First-principles data

AlB2Sb3 (P-3m1) was studied in DFT-LDA, where its volume of the unit cell (12 atoms) equals 245.9 Å³.